crystal & symmetry & theory & result \\
\hline
GaAlSb$_{2}$ & R3m & DFT-LDA & cell volume (hexagonal axes, 12 atoms) 339.7 Å³ \\
Pt$_{3}$CTe & P2/m & r2SCAN+rVV10 & cell volume 1087 Å³; number of atoms in the cell 60 \\
Ga4Sn3GeSe4 & Cm & rVV10 & cell volume (24 atoms) 689.6 Å³ \\
GeZrTi$_{2}$O$_{8}$ & I$\bar{4}$m2 & MACE-MPA-0 (machine-learned potential) & cell volume (24 atoms) 289.5 Å³ \\